First-principles data

LaLi3Al2 (P6/mmm), +1% uniaxial strain along [11-20], other dimensions held
functional: revTPSS
calculated band gap: 0.0 eV

amorphous In₂O₃–ZnO–HfO₂ (25.8 mol% In₂O₃, 50.3 mol% ZnO, 23.9 mol% HfO₂)
functional: r2SCAN+rVV10
remark: a learned potential made the glass; this method failed its lab check; its conductivities tend to be low
Allen-Feldman thermal conductivity at room temperature: 0.800 W/mK
α(300 K): 0.309 mm²/s

Ca₅Mg₂Zn (Pbam)
functional: DFT-r2SCAN
Mg-site Vzz: -0.31 ×10²¹ V/m²
magnesium electric field gradient (EFG) asymmetry parameter: 0.84
absolute value of the nuclear quadrupole coupling constant of magnesium: 1.49 MHz
highest nuclear quadrupole resonance frequency of magnesium: 0.403 MHz
Zn-site Vzz: 3.11 ×10²¹ V/m²
zinc electric field gradient (EFG) asymmetry parameter: 0.01

Ba₃Pd₂Ag₇ (R3̄m)
functional: DFT-r2SCAN
optical absorption per unit volume of a small spherical particle in water between 400 and 700 nm: 28 μm²/μm³
optical absorption per unit volume of a small spherical particle in water between 700 and 1350 nm: 6.5 μm²/μm³

AgZn₂GaS₄, (100) film, thickness ≈ 11 Å, indexed as {110} in the underlying tetragonal cell, Se substituted for the outermost S
functional: DFT-HSE06
calculated min. direct gap: 2.353 eV

PbHfS3 (Pnma)
functional: DFT-r2SCAN
ε(0): 24

Ca₄Nb₂O₉ (P2₁/c), Cl-on-O substitution, 4e site (0.17, 0.17, 0.55)
functional: DFT-HSE06
remark: further charges may be stable
(+/0) CTL above the VBM: 4.44 eV
(+/0) CTL below the CBM: 0.51 eV

CaCu3O4 (Cmmm)
functional: DFT-r2SCAN
ratio of bulk modulus to shear modulus: 2.34
P-wave velocity VP: 5.85 km/s
S-wave velocity VS: 3.05 km/s
Debye velocity: 3.42 km/s
TD: 444 K
κL,min: 1.3 W/mK